Calculated properties

When CaInGaF6 (space group P312, trigonal) is calculated with DFT (r2SCAN), the shear modulus μ is 8.8 GPa, the elastic modulus (E) is 24.1 GPa, the Poisson's ratio ν is 0.38, the calculated density is 3.59 g cm⁻³, the K is 26.6 GPa and the universal anisotropic index is 1.7. We ran DFT (r2SCAN) on Ca2Pd4Ga3Si (space group P-4m2, tetragonal) (remark: metallic, and in good metals electrons carry most of the heat) and found that its B/G ratio is 5.24, its longitudinal sound velocity is 4.13 km s⁻¹, its speed of sound (transverse waves) is 1.61 km s⁻¹, its average elastic wave velocity vm is 1.83 km s⁻¹, its Debye temp. is 206 K and its κ_min is 0.59 W m-1 K-1. When HfAgZn (space group P4/nmm, tetragonal) is calculated with DFT (r2SCAN), the width of the photon-energy range with hyperbolic dispersion is 0.00 eV and the ⟨ε2^inter⟩ (800–2500 nm) is 35. We ran r2SCAN+U on RbMgUCl6 (space group P-31c, trigonal) and found that its μ_U is 2.72 μB.